DFT results

At the optB86b-vdW level, Co4CuAgAl4 (Pm, no. 6) (remark: doubtful: it includes the strain energy of another functional's geometry) shows an energy of mixing from Co2AgAl2 and Co2CuAl2 in the R3m structure of 1.218 meV/atom.